DFT results

Nb4W2AgBi in No. 63 by r2SCAN meta-GGA => unit cell volume (Z = 4) 624.3 Å³
Tl6SeI4 (thallium selenide iodide) in No. 128 by MS2 => volume of the conventional unit cell 824.3 Å³, number of atoms in the cell 22